DFT results

compound	symmetry	system	functional	remark	result
ordered Zn0.5Hg0.5Se	No. 115	-	HSE06	doubtful: it includes the strain energy of another functional's geometry	E_mix (ref. ZnSe and HgSe, both F-43m) 17.55 meV/atom
Fe4CoPt2Ni	No. 38	shear strain of +5.4% between the [001] and [010] directions	PBEsol	-	calculated band gap 0.00 eV